r²SCAN predicts that ULi2GeSe4 (P2/m) has an E(VB) − E(VB−1) in the spin channel of the valence-band maximum of 0.32 eV.
r²SCAN+rVV10 with HSE06 band edges predicts that Te_i in Al2CuAgTe4 (I-4) (at the chemical potential limit most favorable to the defect) (remark: further charges may be stable) has a defect formation energy at mid-gap of 2.09 eV.
r²SCAN gives IrCo2ScB (P4/mmm) a C11 of 316 GPa, a C12 of 110 GPa, a C13 of 65.2 GPa, a C33 of 461 GPa, a C44 of 70.7 GPa and a C66 of 69.6 GPa.
r²SCAN gives Ga6AgMg (Cmmm) a reflectance at a wavelength of 450 nm of 88 %, a reflectance at a wavelength of 550 nm of 89 %, a reflectance at a wavelength of 633 nm of 90 % and a reflectance at a wavelength of 650 nm of 90 %.
r²SCAN predicts that ordered Cs2Te0.25Se0.75 (Pm-3m) has a density ρ of 3.76 g/cm³, a decomposition energy ΔEd (compound minus competing phases) of 5 meV/atom and a cohesive energy per atom of 2.54 eV per atom.
r²SCAN+rVV10 gives NaRbCsI3 (P2_1/m) a magnitude of the Rb quadrupole coupling constant of 4.50 MHz, a highest ν_NQR(Rb) of 2.25 MHz, a zz component of the Na electric-field-gradient tensor in its principal axis system of -0.24 ×10²¹ V/m², an electric field gradient asymmetry η at the sodium nucleus of 0.87, a magnitude of the Na quadrupole coupling constant of 0.594 MHz and a highest ν_NQR(Na) of 0.332 MHz.
BLYP gives Hf2Al (P-62m) a N(E) within ~0.2 eV of EF of 0.714 states/eV per atom.
r²SCAN with HSE06 band edges predicts that N_O in La3BO3N2 (Pnma) (Wyckoff 4c, x = 0.4, y = 0.25, z = 0.42) has an emission FWHM at 300 K for electron capture in charge state 0 of 0.57 eV.
r²SCAN + spin-orbit coupling gives Pd2BaP2 (P4/mmm) (remark: The undoped crystal's own electrons and holes change the coefficient by 10 μV/K or more up to 10²¹ per cm³ at 300 K, up to 10²¹ at 600 K and up to 10²¹ at 900 K, and the second set's often at heavier doping and lower temperature too. Those values, of which some even have their sign reversed, hang on the overlap, and on giving electrons and holes the same relaxation time. r2SCAN can close a real gap) an intrinsic a-axis conductivity normalised by the relaxation time τ at 300 K of 490 ×10¹⁸ per Ω m s, an intrinsic a-axis conductivity normalised by the relaxation time τ at 600 K of 490 ×10¹⁸ per Ω m s, an intrinsic a-axis conductivity normalised by the relaxation time τ at 900 K of 480 ×10¹⁸ per Ω m s, an undoped conductivity σ along lattice vector c divided by scattering time τ at 300 K of 250 ×10¹⁸ per Ω m s, an undoped conductivity σ along lattice vector c divided by scattering time τ at 600 K of 240 ×10¹⁸ per Ω m s and an undoped conductivity σ along lattice vector c divided by scattering time τ at 900 K of 240 ×10¹⁸ per Ω m s.
r²SCAN gives LaYCrN4 (P21/m) a band gap pressure coefficient of 0.1 meV/GPa, a calculated dE_g/d ln V of -0.01 eV, a calculated volume deformation potential of the minimum direct band gap of -0.13 eV and a bulk modulus under hydrostatic loading of 102 GPa.
r²SCAN with HSE06 band edges gives N_O in wollastonite (calcium metasilicate) (P-1) (Wyckoff site 2i, x = 0.27, y = 0.32, z = 0.28) a no. of unpaired electrons for defect charge +2 of 1, a no. of unpaired electrons for defect charge 0 of 1 and a no. of unpaired electrons for defect charge -1 of 0.00.
r²SCAN+U gives BiCu2VO6 (P-1) an average Bader charge of Bi of 1.97 e, an average Bader charge of Cu of 1.25 e, an average Bader charge of V of 2.26 e and an average Bader charge of O of -1.12 e.
PBEsol gives Cs2La2SSe3 (P3m1) (+0.75% biaxial strain in the (0001) plane) an ε(0) of 12.9.
mBEEF predicts that delta-WN (P-6m2) (+1.5% shear strain between [0001] and [1-100]) has a calculated energy gap of 0.00 eV.
AM05 predicts that Hg2PdTi (P4/mmm) (remark: not the ground state) has a net magnetization of 0.35 μB/atom.
r²SCAN+U+rVV10 gives MoCs3Br7 (Cm) a volume magnetization μ0M of 0.055 T.
r²SCAN+rVV10 predicts that AlNb2ZrC2 (P6_3/mmc) (partner: Cu(111)) has an adhesion energy per unit area on Cu(111) calculated with r2SCAN+rVV10 of 4.32 J/m².
r²SCAN predicts that the (10-14) surface plane of In2SrLi2Ge2 (R-3m) has a workfunction of 3.45 eV.
r²SCAN predicts that Mg2Na3P5O16 (P2/c) (temp. 300 K) has a single-grain lattice thermal conductivity κl (a axis, 100 nm grain) of 1.5 W/m-K, an intragrain lattice thermal conductivity along b for a grain size of 100 nm of 1.5 W/m-K and a lattice thermal conductivity κL of an individual 100 nm crystallite along the c axis of 1.4 W/m-K.
r²SCAN+rVV10 predicts that ReLiRbCl6 (P-31c) has a magnitude of ms(Re) with SOC of 1.79 Bohr magnetons.
PET-OMAD-S (machine-learned potential) predicts that Pb2TeS (P4/mmm) has an enthalpy of formation of -0.38 eV per atom.
r²SCAN+rVV10 with HSE06 band edges predicts that As on Se's site in CdIn4As4Se (R3m) (in the growth that favours it most) has a defect formation energy at mid-gap of 0.50 eV.
HSE06+D3(BJ) gives Hg3Sb2AsP3 (P31m) (remark: doubtful: it relaxed to a cell whose proportions differ from the given one's by over 8%) a N(E) within ~0.4 eV of EF of 0.164 states/eV per atom and a largest normal-mode wavenumber at the simulation cell's Brillouin-zone center of 378.6 1/cm.
r²SCAN+rVV10 predicts that the (21-30) surface of RaTiS3 (P63/mmc) has a workfunction of 4.85 eV.